1. Pb2TiTaO6 [P4/mmm, #123]: PET-OMat-S (machine-learned potential) unit-cell volume 132.0 Å³, number of formula units Z 1
2. cubic zinc(II) selenide: PBE volume of the conventional unit cell 188.1 Å³, number of formula units Z 4
3. antiperovskite Cu4N: LDA unit-cell volume (5 atoms) 52.89 Å³
4. CdHg2Zn3Se6 [Cm]: MACE-MPA-0 (machine-learned potential) conventional cell volume (Z = 2) 649.4 Å³
5. ordered SbScSe1.5Te1.5 [R3m, #160]: rev-vdW-DF2 volume of the conventional unit cell (hexagonal axes, 30 atoms) 834.8 Å³
6. Sn2MoO7 [P2_1/c, #14]: r2SCAN+rVV10 cell volume V (40 atoms) 480.8 Å³, volume per atom 12.02 Å³
7. Ti3Cu4 [I4/mmm, #139]: HSE06 volume of the unit cell 194.4 Å³, number of atoms in the cell 14, volume per atom 13.88 Å³
8. Ag2ZnSiS3Se [Cm, #8]: PBEsol unit cell volume 334.4 Å³, number of atoms in the cell 16
9. MoRu4Al3 [I4/mmm]: r2SCAN cell volume V (Z = 2) 218.3 Å³
10. Sr4Ag6HgCd(AsO4)6 [P-1, #2]: r2SCANh conventional cell volume 613.6 Å³, number of formula units Z 1, volume per atom 14.61 Å³
11. RbHo(SeO4)2 [P-3, #147]: r2SCAN unit-cell volume (Z = 1) 212.3 Å³, volume per atom 17.69 Å³
12. Ge2SbBiTe5 [P3m1, #156]: rev-vdW-DF2 volume of the unit cell (9 atoms) 276.0 Å³, volume per atom 30.67 Å³